trigonal BaMg₅As₄ (P3̄m1), H interstitial defect (Hᵢ) / DD-RSH-CAM / transition level above valence band (+1/-1) 0.70 eV / transition level below conduction band (+1/-1) 0.78 eV
wurtzite gallium phosphide (P6₃mc), O incorporated on the P sublattice (O_P) / r²SCAN with HSE06 band edges / transition level above valence band (+1/0) 1.16 eV / transition level below conduction band (+1/0) 1.00 eV / transition level above valence band (0/-1) 1.28 eV / transition level below conduction band (0/-1) 0.88 eV; vs experiment: GaP (F-43m): defect level above the valence band 1.453 eV (for O, donor, first electron, P site, optical threshold from valence band to 1S(A1), optical absorption threshold), defect level below the conduction band 0.897 eV (for O, donor)
hexagonal ordered W₀.₂₅Mo₀.₇₅S₂ (P6̄m2), vacancy on the S sublattice (V_S), Wyckoff position 2h (1/3, 2/3, 0.44) / r²SCAN+rVV10 with HSE06 band edges / transition level above valence band (0/-1) 0.94 eV / transition level below conduction band (0/-1) 0.46 eV
orthorhombic scandium niobate (ScNbO₄) (Pnc2), native Sc interstitial (Scᵢ) / r²SCAN with HSE06 band edges (remark: further charges may be stable) / transition level above valence band (+3/+2) 3.81 eV / transition level below conduction band (+3/+2) 1.11 eV